Calculated properties

PBE0 run on wurtzite AlN (P63mc), Li on Al's site next to Mg on Al's site finished: binding energy (Li_{Al}^+ + Mg_{Al}^0 -> (Li_{Al}–Mg_{Al})^+, positive means attraction) = 0.35 eV, binding energy (Li_{Al}^0 + Mg_{Al}^0 -> (Li_{Al}–Mg_{Al})^0, positive means attraction) = 0.48 eV, binding energy (Li_{Al}^0 + Mg_{Al}^- -> (Li_{Al}–Mg_{Al})^-, positive means attraction) = 0.23 eV, binding energy (Li_{Al}^- + Mg_{Al}^- -> (Li_{Al}–Mg_{Al})^2-, positive means attraction) = -0.27 eV, binding energy (Li_{Al}^2- + Mg_{Al}^- -> (Li_{Al}–Mg_{Al})^3-, positive means attraction) = -1.18 eV
r²SCAN run on Mg2Ni3Sn2 (R3m) finished: unscreened free-carrier plasma energy ħω_p = 5.14 eV, smallest principal value of unscreened ħω_p = 4.55 eV, first (lowest) plasmon energy = 14.83 eV, plasmonic quality factor −ε1/ε2 at 633 nm = 0.33, total solar absorptance of an opaque surface = 41 %, luminous transmittance T_lum for a 10 nm thin film = 46 %
r2SCAN+rVV10 run on RbCdAuS2 (Pcca) finished: mean Rb on-site force constant = 26 N/m, mean Cd on-site force constant = 86 N/m, mean Au on-site force constant = 122 N/m, mean S on-site force constant = 119 N/m
r²SCAN run on ScZr5P6 (C2/m) finished: wavelength of the dip in R(λ) = 600 nm, R at the reflectance dip = 34 %
r²SCAN run on TiRh4Al3 (P4/mmm) finished: volume-specific absorption cross-section σ_abs/V of a small sphere in H₂O (400–700 nm) = 9.3 μm²/μm³, volume-specific absorption cross-section σ_abs/V of a small sphere in H₂O (700–1350 nm) = 7.5 μm²/μm³
r²SCAN run on ordered Cs0.5K0.5NaTe0.5Se0.5 (Pm) finished: heat of formation = -1.25 eV/atom
r²SCAN run on Bi2MgInO6 (R3) finished: magnesium electric field gradient (Vzz) = 0.67 ×10²¹ V/m², ηQ(Mg) = 0.00, absolute value of the nuclear quadrupole coupling constant of magnesium = 3.23 MHz, frequency of the uppermost Mg NQR line = 0.968 MHz, indium electric field gradient (Vzz) = 3.32 ×10²¹ V/m², ηQ(In) = 0.00
r2SCAN+SOC run on TaWCo6 (P-6m2) finished: orbital moment of Ta for c-axis magnetisation = -0.005 Bohr magnetons
r²SCAN run on CeMg3 (Fm-3m) finished: position of the strongest Raman peak = 194 1/cm
r²SCAN run on K3MnH5 (I4/mcm) finished: effective mass of electrons = 4.30 mₑ
r2SCAN+rVV10 run on 1L-Bi2Se3 in contact with Td-WTe2 finished: work per unit area to rigidly separate the interface = 0.268 J m-2, interlayer distance = 3.21 Å, WF of the contact = 4.74 eV, change in vacuum level upon adsorption of the 2D material = 0.199 eV
r²SCAN run on Y2RuAuC (P4/mmm) finished: C11 = 219 GPa, C12 = 44.8 GPa, C13 = 60.7 GPa, C33 = 412 GPa, C44 = 36.1 GPa, C66 = 41.6 GPa